Mg3ZnTe4 (Cmmm)
functional: r²SCAN
unit-cell volume: 415.3 Å³
number of atoms in the cell: 16

Cu2SnTe3 (P21/m)
functional: rev-vdW-DF2
unit-cell volume: 317.0 Å³
number of formula units Z: 2

HfNb2O7 (Pa-3)
functional: r²SCAN
unit-cell volume (Z = 4): 777.2 Å³

defect chalcopyrite ZnGa2S4 (I-4)
functional: r²SCAN
unit-cell volume: 293.3 Å³
number of formula units Z: 2

UPO4Cl (Cmcm)
functional: r²SCAN
unit-cell volume (Z = 4): 436.2 Å³

KPO3 (R3m)
functional: r²SCAN
unit-cell volume (hexagonal axes, Z = 9): 719.5 Å³
volume per atom: 15.99 Å³

VCu5 (Cmmm)
functional: GGA-PBEsol
unit-cell volume (Z = 2): 142.5 Å³

MgV2O4 (Cmcm)
functional: GGA-PBEsol
remark: not the ground state
unit-cell volume: 259.3 Å³
number of atoms in the cell: 28
volume per atom: 9.259 Å³

SnZr3SSe7 (P3m1)
functional: r²SCAN+D3(BJ)
unit-cell volume (12 atoms): 304.4 Å³

Ba2ScReO6 (Fm-3m)
functional: GGA-PBE
unit-cell volume: 553.2 Å³
number of formula units Z: 4

Ru3Te2 (R32)
functional: LDA
unit-cell volume (hexagonal axes, Z = 3): 287.8 Å³

LiSc2Al3 (R-3m)
functional: GGA-PBE
unit-cell volume (hexagonal axes): 326.9 Å³
number of formula units Z: 3
volume per atom: 18.16 Å³

rhombohedral KNbO3
functional: GGA-PBE
unit-cell volume (hexagonal axes): 201.1 Å³
number of atoms in the cell: 15

Ba3NiNb2O9 (P-3m1)
functional: PBE+U
unit-cell volume (15 atoms): 210.6 Å³

WAl12 (Im-3)
functional: GGA-PBE
unit-cell volume (Z = 2): 436.4 Å³

Sc2S3 (P21/m)
functional: GGA-PBEsol
unit-cell volume: 210.0 Å³
number of formula units Z: 2

LiHg2IO6 (R-3)
functional: r²SCAN
unit-cell volume (hexagonal axes, 30 atoms): 363.6 Å³
volume per atom: 12.12 Å³

NiAl4 (R-3m)
functional: r²SCAN+SOC
unit-cell volume (hexagonal axes, Z = 3): 217.1 Å³

BiSbTe3 (Cm)
functional: SevenNet-0+D3(BJ) (machine-learned potential)
unit-cell volume (Z = 6): 973.4 Å³

ZrCl4 (P2/c)
functional: HSEsol
unit-cell volume (10 atoms): 308.0 Å³

LiGaSnSe4 (Ama2)
functional: r²SCAN
unit-cell volume (28 atoms): 738.6 Å³

MoB4 (P63/mmc)
functional: SCAN
unit-cell volume: 81.75 Å³
number of formula units Z: 2

NbSiO4 (Cmmm)
functional: SevenNet-0 (machine-learned potential)
unit-cell volume (12 atoms): 118.9 Å³
volume per atom: 9.906 Å³

Zr5Ag (P4/mmm)
functional: PET-MAD-S 1.6 (machine-learned potential)
unit-cell volume: 134.7 Å³
number of formula units Z: 1